Q: What does r²SCAN+rVV10 give for HgSbP (space group P3m1, No. 156)?
A: The cell volume V (3 atoms) is 84.78 Å³.

Q: What does SevenNet-l3i5+D3(BJ) (machine-learned potential) give for alpha-quartz SiO2?
A: The cell volume V is 113.5 Å³ and the number of atoms in the cell is 9.

Q: What does hybrid DFT (HSE06) give for Sn3AlC3N (space group Pm, No. 6)?
A: The cell volume V (8 atoms) is 116.8 Å³.

Task: estimate the SevenNet-l3i5 (machine-learned potential) result for SnFCl (space group P4/nmm, No. 129).
Answer: cell volume V (Z = 2) 123.1 Å³

Task: estimate the SCAN result for Mg4S2SeTe (space group P4mm, No. 99).
Answer: cell volume V 165.7 Å³ and number of formula units Z 1

Task: estimate the BLYP result for K4GeP4S12 (space group C2/c, No. 15) (remark: it relaxed far from the starting structure).
Answer: cell volume V (84 atoms) 2887 Å³

Q: What does r²SCAN+U give for T′-Ni3La4O8?
A: The cell volume V is 415.8 Å³ and the number of formula units Z is 2.

Task: estimate the DFT (r2SCAN) result for LiGe3P3 (space group Pmc21, No. 26).
Answer: cell volume V 289.8 Å³ and number of formula units Z 2

Q: What does DFT (LDA) give for Ca3MgCuAg (space group I4/mmm)?
A: The cell volume V (24 atoms) is 584.3 Å³ and the volume per atom is 24.34 Å³.

Q: What does DFT (r2SCAN) give for IrK3O4 (space group P2/c, No. 13)?
A: The cell volume V is 247.8 Å³ and the number of formula units Z is 2.

Q: What does PET-OMAD-S (machine-learned potential) give for Bi2CdSrRb2 (space group P-4m2, No. 115)?
A: The cell volume V (Z = 1) is 236.4 Å³.

Task: estimate the DFT (r2SCAN) result for LuAgSn (space group P-62m).
Answer: cell volume V (9 atoms) 203.5 Å³

Q: What does GFN1-xTB (tight binding) give for InBi3Se3Te3 (space group R3m, No. 160)?
A: The cell volume V (hexagonal axes, 30 atoms) is 834.8 Å³.

Task: estimate the BLYP result for CsLaS2 (space group R-3m).
Answer: cell volume V (hexagonal axes) 419.6 Å³ and number of atoms in the cell 12

Q: What does PET-MAD-S 1.6 (machine-learned potential) give for Pd4YSr3 (space group Cm, No. 8)?
A: The cell volume V is 411.4 Å³, the number of atoms in the cell is 16 and the volume per atom is 25.71 Å³.

Q: What does hybrid DFT (HSE06) give for InMgCaNaBr6 (space group R3, No. 146)?
A: The cell volume V (hexagonal axes) is 938.8 Å³ and the number of formula units Z is 3.

Task: estimate the r²SCAN+rVV10 result for C20H14N2O (space group P-1).
Answer: cell volume V (74 atoms) 723.7 Å³

Task: estimate the MS-PBEl result for InWV (space group P3m1, No. 156).
Answer: cell volume V 49.15 Å³ and number of atoms in the cell 3

Q: What does Stillinger-Weber (force field) give for CdSe (space group P3121, No. 152) (remark: doubtful)?
A: The cell volume V (Z = 3) is 160.0 Å³.

Task: estimate the DFT (r2SCAN) result for CuAu-ordered Ga2AsP (space group P-4m2).
Answer: cell volume V 85.80 Å³ and number of formula units Z 1

Task: estimate the hybrid DFT (HSE06) result for Al2Pd (space group Fm-3m, No. 225).
Answer: cell volume V 205.6 Å³ and number of formula units Z 4

Q: What does DFT (PBEsol) give for FeCu4Pd4 (space group I4/mmm)?
A: The cell volume V (Z = 2) is 232.4 Å³.

Task: estimate the rev-vdW-DF2 result for MoPtSe2Te2 (space group P3m1).
Answer: cell volume V 143.2 Å³ and number of atoms in the cell 6

Q: What does DFT (LDA) give for B1 PbTe?
A: The cell volume V is 261.6 Å³ and the number of atoms in the cell is 8.